Computed values

| crystal | symmetry | theory | remark | result |
|---|---|---|---|---|
| Fe3Pu(BO3)4 | C2 | r2SCAN+U | - | cell volume 407.6 Å³; number of formula units Z 2 |
| F6MnNaV | P42nm | PBEsol | - | unit cell volume (18 atoms) 228.8 Å³ |
| RuNi2Si6 | P-3m1 | PBEsol | - | unit-cell volume (Z = 1) 122.4 Å³ |
| AlCuMo3Nb3 | R3 | LDA | - | conventional cell volume (hexagonal axes) 369.9 Å³; number of formula units Z 3; volume per atom 15.41 Å³ |
| AlBi3In2 | P3m1 | MACE-MPA-0 (machine-learned potential) | - | volume of the unit cell (6 atoms) 223.5 Å³ |
| GeNi3Se4 | Pc | MACE-MPA-0 (machine-learned potential) | - | unit cell volume (16 atoms) 316.7 Å³ |
| BeCdHgSe3 | P3m1 | PBEsol | - | volume of the conventional unit cell (6 atoms) 147.2 Å³ |
| Nb2Ta6Ti | P-3m1 | r2SCAN | - | unit-cell volume 161.5 Å³; number of atoms in the cell 9; volume per atom 17.95 Å³ |
| Zr3PtS6Se2 | P3m1 | r2SCAN+D3(BJ) | - | unit cell volume 272.9 Å³; number of formula units Z 1 |
| BiCuO2 | C2/c | r2SCAN+U | - | unit cell volume (Z = 4) 274.2 Å³ |
| rock-salt ZrN | Fm-3m | optB88-vdW | - | volume of the conventional unit cell (Z = 4) 96.90 Å³; volume per atom 12.11 Å³ |
| MnN2O8Sr2 | C2/m | PBEsol | - | volume of the conventional unit cell 341.7 Å³; number of atoms in the cell 26 |
| Au4Ca2Ga3 | Cmce | r2SCAN | - | unit-cell volume 710.6 Å³; number of formula units Z 4; volume per atom 19.74 Å³ |
| CeMg4N4 | I4/m | PBE | - | cell volume V 233.5 Å³; number of atoms in the cell 18; volume per atom 12.97 Å³ |
| Rb3AgNa2Li2Te4 | Fmm2 | PET-OMat-S (machine-learned potential) | - | conventional cell volume 1648 Å³; number of atoms in the cell 48; volume per atom 34.33 Å³ |
| rock-salt InN | Fm-3m | PW91 | - | cell volume (Z = 4) 106.5 Å³ |
| AlFe6GaSi4 | P6/mmm | PET-OMat-S (machine-learned potential) | - | unit cell volume 161.8 Å³; number of formula units Z 1; volume per atom 13.48 Å³ |
| Er2K3O6Tm | C2/m | r2SCAN | - | volume of the unit cell (24 atoms) 371.5 Å³ |
| Ge2SeTe | R3m | MACE-MPA-0 (machine-learned potential) | - | cell volume (hexagonal axes, 12 atoms) 310.0 Å³ |
| AlF9MnSr2 | P21 | PBE+U | - | unit cell volume (Z = 2) 374.9 Å³ |
| B3GaN3P | R3m | HSE06 | - | cell volume (hexagonal axes) 207.1 Å³; number of formula units Z 3 |
| PdFe | Pm-3m | PBE | not the ground state | unit cell volume 28.34 Å³; number of atoms in the cell 2 |
| Mg7ZnSc16O32 | P-43m | r2SCAN0 | - | conventional cell volume (56 atoms) 660.2 Å³ |
| A15 AlMo3 | - | CHGNet 0.3.0 (machine-learned potential) | - | cell volume V (8 atoms) 124.3 Å³ |